{"formula": "Ti₂TaBi", "sg": "No. 123", "xc": "r2SCAN", "Ti 3d PDOS per atom integrated over occupied states": 2.9, "titanium 3d band centre (filled states only, Fermi level at zero) [eV]": -1.51, "Ta 5d PDOS per atom integrated over occupied states": 4.2, "tantalum 5d band centre (filled states only, Fermi level at zero) [eV]": -1.60, "Bi 6s PDOS per atom integrated over occupied states": 1.6, "bismuth 6s band centre (filled states only, Fermi level at zero) [eV]": -12.06}
{"formula": "YZnPO", "sg": "R-3m", "case": "holes", "xc": "HSE06+SOC", "maximum power factor divided by relaxation time at room temperature [×10¹⁰ W/(m K² s)]": 10, "maximum power factor divided by relaxation time at 600 K [×10¹⁰ W/(m K² s)]": 22, "maximum power factor divided by relaxation time at 900 K [×10¹⁰ W/(m K² s)]": 33}
{"formula": "La₅Ge₂Sb", "sg": "No. 140", "xc": "r2SCAN", "magnitude of the La spin magnetic moment with spin-orbit coupling [μB]": 0.27, "total spin magnetic moment with spin-orbit coupling [μB per formula unit]": 3.66}
{"formula": "Rb₅Zr₂F₁₃", "sg": "No. 12", "xc": "r2SCAN", "m*_DOS (electrons) [m₀]": 2.8, "conduction band effective density of states Nc at room temperature [cm⁻³]": 1.2e+20, "energy of the next conduction band above the lowest one [eV]": 0.10, "valence-band density-of-states effective mass [m₀]": 25, "effective valence band density of states (300 K) [cm⁻³]": 3.1e+21, "splitting of the top two valence bands [eV]": 0.00}
{"formula": "Nb₃Al₂C", "sg": "No. 213", "case": "C-site N (N_C), on 1 of 4 sublattice sites", "xc": "r2SCAN", "computed energy gap between occupied and unoccupied states [eV]": 0.000}
{"formula": "Cd2HgO3", "sg": "Imm2", "xc": "PBEsol", "compression modulus [GPa]": 102}
{"formula": "IrO2 on InGaP2(001)", "xc": "r2SCAN with HSE06 band edges", "remark": "this method failed a lab check: a barrier's change between two contacts on one III–V crystal; this method failed a lab check: a barrier's change between two nitrides or other such compounds on Si or Ge", "barrier height ΦBn [eV]": 0.96, "barrier height ΦBp [eV]": 0.78}
{"formula": "Sr2PdPt4Si3", "sg": "P-4m2", "xc": "r2SCAN", "shear modulus of elasticity [GPa]": 17.4, "Young's modulus E [GPa]": 50.0, "Poisson's ratio (μ)": 0.43, "density ρ [g/cm3]": 10.1, "hydrostatic bulk modulus [GPa]": 125}
{"formula": "YTiN", "sg": "No. 194", "xc": "r2SCAN", "remark": "the magnetic order is undecided", "maximum local magnetic moment [μB]": 0.38, "magnetic polarization J [T]": 0.12, "magnitude of the spin polarization at the Fermi level [%]": 8, "E(lowest non-FM order) − E(FM) [meV per magnetic atom]": 0.0}
{"formula": "MgCuBi", "sg": "P63mc", "xc": "r2SCAN", "main component Vzz of the EFG tensor at Mg [×10²¹ V/m²]": 0.98, "ηQ(Mg)": 0.00, "magnitude of CQ(Mg) [MHz]": 4.72, "highest nuclear quadrupole resonance frequency of magnesium [MHz]": 1.42, "main component Vzz of the EFG tensor at Cu [×10²¹ V/m²]": -0.37, "ηQ(Cu)": 0.00}
{"formula": "NiAs-type magnesium telluride", "sg": "No. 194", "case": "interstitial Mg (Mgᵢ)", "xc": "r2SCAN+rVV10 with HSE06 band edges", "remark": "further charges may be stable", "E(+1/+2) - E_VBM [eV]": 1.46, "E_CBM - E(+1/+2) [eV]": 0.05, "E(0/+1) - E_VBM [eV]": 1.50, "E_CBM - E(0/+1) [eV]": 0.01}
{"formula": "ZrTi₅Ru₆", "sg": "No. 71", "xc": "r2SCAN", "absorptive part ε2 of the interband dielectric function averaged from 800 to 2500 nm": 19}
{"formula": "HgGa₂Se₂", "sg": "No. 166", "xc": "r2SCAN+rVV10", "V/N [Å³ per atom]": 26.4}
{"formula": "Bi2Sb4O8BrCl", "sg": "I4/mmm", "xc": "LDA", "remark": "doubtful: it includes the strain energy of another functional's geometry", "heat of formation [eV atom⁻¹]": -1.48}
{"formula": "nickel dioxide", "sg": "No. 186", "xc": "r2SCAN+U+rVV10", "centroid of the Ni-projected phonon DOS [cm-1]": 378, "centroid of the O-projected phonon DOS [cm-1]": 533}
{"formula": "monoclinic Ga₂S₃(010)/cubic Si(100)", "xc": "r2SCAN+rVV10", "minimum interfacial distance [Å]": 2.19}
{"formula": "YAu₂Zn", "sg": "No. 166", "xc": "r2SCAN", "reflectivity at 450 nm [%]": 42, "reflectivity at 550 nm [%]": 68, "reflectivity at 633 nm [%]": 75, "reflectivity at 650 nm [%]": 75}
{"formula": "Sr₄GaSi₃", "sg": "No. 25", "case": "Si-site Al (Al_Si) (site 1 of 3), on 1 of 12 sublattice sites", "xc": "r2SCAN", "density of states within about 0.4 eV of the Fermi energy [states/eV per atom]": 0.343}
{"formula": "K2LiAlP2", "sg": "Ibam", "case": "Mg on Al's site, in the growth that favours it most", "xc": "r2SCAN with HSE06 band edges", "remark": "further charges may be stable", "E_f(q = 0, EF = E_VBM) [eV]": 1.15, "E_f(q = -1, EF = E_VBM) [eV]": 1.16}
{"formula": "I-4 Cu2ZnGeTe4(001) on Imma Zn2SnO4(001) [spinel (100)]", "xc": "r2SCAN+rVV10 with HSE06 band edges", "valence band lineup (Cu₂ZnGeTe₄ measured from Zn₂SnO₄) [eV]": 2.57, "conduction band lineup (Cu₂ZnGeTe₄ measured from Zn₂SnO₄) [eV]": 0.141}
{"formula": "In₂GeS₄", "sg": "No. 62", "xc": "r2SCAN", "Bader volume averaged over In sites [Å³]": 16.5, "Bader volume averaged over Ge sites [Å³]": 19.6, "Bader volume averaged over S sites [Å³]": 26.5}
{"formula": "Ba₆SrZr(BO₃)₆(101̄1) surface", "sg": "No. 148", "case": "Ba-terminated, with 2 O beneath, from the bulk band edges", "xc": "r2SCAN", "surface electron affinity (EA) [eV]": -0.55}
{"formula": "bcc Ta(111)/cubic Cs₂SnCl₆(111), fit 3", "xc": "r2SCAN+rVV10", "remark": "this method failed a lab check: work of separation", "work of interfacial separation [J/m2]": 1.64}
{"formula": "Ca₅Sn₂As₆", "sg": "No. 55", "case": "Ca-site Li (Li_Ca), Wyckoff position 4g (0.12, 0.24, 0)", "xc": "r2SCAN+rVV10 with HSE06 band edges", "E(−1/0) - E_VBM [eV]": 0.01, "E_CBM - E(−1/0) [eV]": 0.79}